DFT results

| Compound | Symmetry | Functional | Permittivity at 633 nm (ε1) | Permittivity at 633 nm (ε2) |
|---|---|---|---|---|
| NdTl3 | Pm-3m | r2SCAN | -16 | 21 |
| tetragonal Sc3IrGa2 | P4/mmm | r2SCAN | -0.52 | 25 |
| Hf8Pd3Cu | P4/mmm | r2SCAN | -0.25 | 28 |
| Ca2MgSi2 | C2/m | r2SCAN | 12 | 17 |
| Li3Cu4F12 | Im-3 | r2SCAN | 1.4 | 0.21 |
| tetragonal YPd2Zn9 | I41/amd | r2SCAN | -9.5 | 20 |
| orthorhombic Li2Ca7TlN2 | Cmmm | r2SCAN | 0.38 | 5.5 |
| rhombohedral Ir2AuSi4 | R-3m | r2SCAN | -2.7 | 11 |
| orthorhombic AgAu5 | Amm2 | r2SCAN | -11 | 3.1 |
| orthorhombic Ba2AgAu | Pmc21 | r2SCAN | -4.5 | 9.9 |
| rhombohedral Sc4CuAu2Ga | R-3m | r2SCAN | 3.0 | 10 |
| cubic MgZrIrPt | F-43m | r2SCAN | -2.9 | 8.2 |
| ZrRhCuAl | F-43m | r2SCAN | 8.2 | 9.9 |
| hexagonal Nb4C3S | P63/mmc | r2SCAN | -8.1 | 29 |
| tetragonal La2MgRuC | P4/mmm | r2SCAN | -2.9 | 15 |
| monoclinic Sc4Pt2Zn5 | P2/m | r2SCAN | -8.7 | 12 |
| orthorhombic Sr2NiPdGa4 | Amm2 | r2SCAN | -5.3 | 9.4 |
| hexagonal Y3Mg3CuGaAl | P-6 | r2SCAN | -7.2 | 22 |
| Ni4AlAs3 | P-6m2 | r2SCAN | -5.2 | 18 |
| monoclinic Sn3AsSCl | P21/m | r2SCAN+rVV10 | 15 | 18 |
| ErPd3S4 | Pm-3n | r2SCAN | 13 | 13 |
| hexagonal Mg3Pt3Ga2 | P63/mcm | r2SCAN | -18 | 13 |
| Ba3InSb2O9 | P-3m1 | r2SCAN | 0.98 | 1.3 |
| Tl2SbSe3 | C2/m | r2SCAN+rVV10 | 22 | 18 |
| tetragonal Pt15AgZn4 | P4/mmm | r2SCAN | -12 | 23 |
| orthorhombic Y2ScCu4Ge4 | Immm | r2SCAN | 5.1 | 20 |
| hexagonal Ta3InC2 | P63/mmc | r2SCAN | 14 | 26 |
| tetragonal Ag2PdGeSe4 | I-4 | r2SCAN+rVV10 | 1.7 | 4.4 |
| monoclinic ScMg2Pd2 | C2/m | r2SCAN | -9.0 | 15 |
| orthorhombic CaLa5In6 | Cmmm | r2SCAN | -4.7 | 25 |
| orthorhombic BaAu10In2 | Fmmm | r2SCAN | -16 | 19 |
| tetragonal SrAg2GaAl | P4/nmm | r2SCAN | -15 | 11 |